Task: estimate the r2SCAN+rVV10 result for RbSr2USe5 (space group Immm).
Answer: V/N 33.4 Å^3/atom

Task: estimate the OFR2 result for CsAgCdTe2 (space group I-4m2, #119).
Answer: computed smallest valence-to-conduction band gap at the same k-point 1.159 eV